We ran PET-OMat-S (machine-learned potential) on CrIn2O6Sc [No. 146] and found that its volume of the conventional unit cell (hexagonal axes) is 362.7 Å³ and its number of atoms in the cell is 30.

We ran r2SCAN+D4 on BiTeCl [P63mc] and found that its volume of the conventional unit cell is 200.9 Å³ and its number of atoms in the cell is 6.

When AgIn2Ti [No. 156] is calculated with MACE-MPA-0 (machine-learned potential), the volume of the conventional unit cell (4 atoms) is 84.30 Å³.

When GaNbO4 [I-4m2] is calculated with MACE-MPA-0 (machine-learned potential), the volume of the conventional unit cell is 152.5 Å³ and the number of atoms in the cell is 12.